## Cd₂Se₃TeZn₂ (space group C2, #5)
HSEsol, of the electrons alone, at long wavelengths results
real part of the refractive index: 2.557
birefringence Δn: 0.024

## BaO₇P₂Zn (space group P1̄, #2)
HSEsol results
remark: of the electrons alone, at long wavelengths
real part of the refractive index: 1.67
birefringence Δn: 0.0476

## perovskite BaZrS3 (space group Pnma)
HSE06+D3 results
remark: of the electrons alone, at long wavelengths
real part of the refractive index: 2.78
birefringence Δn: 0.0257